DFT results

According to r²SCANh, Ca3Al2GaSi2NbO14 (C2, monoclinic) (remark: doubtful: it includes the strain energy of another functional's geometry) has a mixing energy relative to Ca3Al3Si2NbO14 and Ca3Ga3Si2NbO14 in the P321 structure of 0.403 meV per atom.